DFT results

r2SCAN run on orthorhombic Ta4W3Pd (space group Pmmm) finished: ε2 at 0.5 eV excluding the intraband (Drude) term = 86, ε2 at 0.75 eV excluding the intraband (Drude) term = 62, ε2 at 1 eV excluding the intraband (Drude) term = 50, ε2 at 1.25 eV excluding the intraband (Drude) term = 46, ε2 at 1.5 eV excluding the intraband (Drude) term = 36, ε2 at 2 eV excluding the intraband (Drude) term = 29
r2SCAN run on Mg8PdSi2 (space group C2/m) finished: ε2 at 3 eV excluding the intraband (Drude) term = 16, ε2 at 5 eV excluding the intraband (Drude) term = 3.6
r2SCAN run on orthorhombic Sr4PdAg3 (space group Pmm2) finished: ε2 at 0.5 eV excluding the intraband (Drude) term = 30, ε2 at 0.75 eV excluding the intraband (Drude) term = 25, ε2 at 1 eV excluding the intraband (Drude) term = 18, ε2 at 1.25 eV excluding the intraband (Drude) term = 16, ε2 at 1.5 eV excluding the intraband (Drude) term = 15, ε2 at 2 eV excluding the intraband (Drude) term = 11
r2SCAN+rVV10 run on tetragonal LaAsTe (space group P4/nmm) finished: ε2 at 3 eV excluding the intraband (Drude) term = 7.0, ε2 at 5 eV excluding the intraband (Drude) term = 8.9